| formula | space group | system | functional | result |
|---|---|---|---|---|
| CuGe2P3 | Cc, monoclinic | - | DFT-r2SCAN | shear modulus 59 GPa; Young's modulus 146 GPa |
| AlAgCu2 | P2/m | on the lattice of NiAgCu2 | revTPSS | density of states within about 0.2 eV of the Fermi level 0.284 states/eV per atom; mean Fermi velocity 9.057 10⁵ m/s |